{"compound": "NiSnP2O8", "space_group": "P21/m", "method": "r2SCAN+U", "vibrational entropy (50 K) [J/(mol K)]": 10, "vibrational entropy (100 K) [J/(mol K)]": 42, "vibrational entropy (200 K) [J/(mol K)]": 119, "vibrational entropy (298 K) [J/(mol K)]": 187, "vibrational entropy (600 K) [J/(mol K)]": 347, "vibrational entropy (1000 K) [J/(mol K)]": 486}
{"compound": "RuPtBaO6", "space_group": "P312", "method": "r²SCAN", "vibrational entropy (50 K) [J/(mol K)]": 22.5, "vibrational entropy (100 K) [J/(mol K)]": 62.1, "vibrational entropy (200 K) [J/(mol K)]": 136.8, "vibrational entropy (298 K) [J/(mol K)]": 199.8, "vibrational entropy (600 K) [J/(mol K)]": 335.7, "vibrational entropy (1000 K) [J/(mol K)]": 445.5}
{"compound": "Na2PtS2", "space_group": "Cmc21", "method": "r²SCAN", "vibrational entropy (50 K) [J/(mol K)]": 17.0, "vibrational entropy (100 K) [J/(mol K)]": 53.5, "vibrational entropy (200 K) [J/(mol K)]": 117.0, "vibrational entropy (298 K) [J/(mol K)]": 161.0, "vibrational entropy (600 K) [J/(mol K)]": 244.5, "vibrational entropy (1000 K) [J/(mol K)]": 307.5}
{"compound": "Ag2SeO4", "space_group": "Fddd", "lab value": "standard entropy 202 J/(mol K) (298.15 K)", "method": "r²SCAN", "vibrational entropy (50 K) [J/(mol K)]": 42.0, "vibrational entropy (100 K) [J/(mol K)]": 92.4, "vibrational entropy (200 K) [J/(mol K)]": 165.2, "vibrational entropy (298 K) [J/(mol K)]": 217.7, "vibrational entropy (600 K) [J/(mol K)]": 324.1, "vibrational entropy (1000 K) [J/(mol K)]": 409.5}
{"compound": "SnCdAg2Te4", "space_group": "I-42m", "method": "r2SCAN+rVV10", "vibrational entropy (50 K) [J/(mol K)]": 92.0, "vibrational entropy (100 K) [J/(mol K)]": 187.2, "vibrational entropy (200 K) [J/(mol K)]": 310.4, "vibrational entropy (298 K) [J/(mol K)]": 387.2, "vibrational entropy (600 K) [J/(mol K)]": 524.8, "vibrational entropy (1000 K) [J/(mol K)]": 626.4}
{"compound": "Zn4SeS3", "space_group": "R3m", "method": "r²SCAN", "vibrational entropy (50 K) [J/(mol K)]": 26.4, "vibrational entropy (100 K) [J/(mol K)]": 80.8, "vibrational entropy (200 K) [J/(mol K)]": 177.6, "vibrational entropy (298 K) [J/(mol K)]": 247.2, "vibrational entropy (600 K) [J/(mol K)]": 380.0, "vibrational entropy (1000 K) [J/(mol K)]": 480.8}
{"compound": "TaN", "space_group": "P-62m", "lab value": "TaN (phase not stated): standard entropy 41.8 J/(mol K) (single crystal, 298 K)", "method": "r²SCAN", "vibrational entropy (50 K) [J/(mol K)]": 1.6, "vibrational entropy (100 K) [J/(mol K)]": 8.6, "vibrational entropy (200 K) [J/(mol K)]": 23.4, "vibrational entropy (298 K) [J/(mol K)]": 36.0, "vibrational entropy (600 K) [J/(mol K)]": 64.8, "vibrational entropy (1000 K) [J/(mol K)]": 88.8}
{"compound": "W3Ti", "space_group": "Fm-3m", "method": "r²SCAN", "vibrational entropy (50 K) [J/(mol K)]": 8.8, "vibrational entropy (100 K) [J/(mol K)]": 37.2, "vibrational entropy (200 K) [J/(mol K)]": 88.8, "vibrational entropy (298 K) [J/(mol K)]": 124.8, "vibrational entropy (600 K) [J/(mol K)]": 192.0, "vibrational entropy (1000 K) [J/(mol K)]": 242.4}